First-principles data

hexagonal Nb2RuC (space group P63/mmc, no. 194) | PET-OMat-S (machine-learned potential) | unit-cell volume (Z = 2) 113.1 Å³
monoclinic Sc2AlN3 (space group C2/m, no. 12) | PBE | cell volume 254.8 Å³ | number of formula units Z 4
orthorhombic CaAg2SiSe4 (space group I222, no. 23) | r2SCAN+rVV10 | cell volume V (Z = 2) 381.0 Å³
trigonal In2AlN3 (space group P3m1, no. 156) | PET-OMAD-S (machine-learned potential) | cell volume V (6 atoms) 82.70 Å³
orthorhombic Mo3V (space group Cmcm, no. 63) | r2SCAN | unit-cell volume 241.2 Å³ | number of atoms in the cell 16
tetragonal Sr2TiMnO6 (space group P4/mmm, no. 123) | PET-OMat-S (machine-learned potential) (remark: not the ground state) | volume of the unit cell (10 atoms) 119.5 Å³
trigonal Co3TeO5 (space group P3121, no. 152) | r2SCAN+U+rVV10 | unit-cell volume 312.9 Å³ | number of atoms in the cell 27 | volume per atom 11.59 Å³
LaCoO3 (space group R-3c) | MACE-MPA-0 (machine-learned potential) | unit cell volume (hexagonal axes, 30 atoms) 359.0 Å³